Simulation summary

the Bethe-Salpeter equation (on r²SCAN's bands, from G0W0's gap) gives RbPO₃ (Pnma) a calculated optical gap (first bright exciton, based on the G₀W₀ band gap) of 7.37 eV.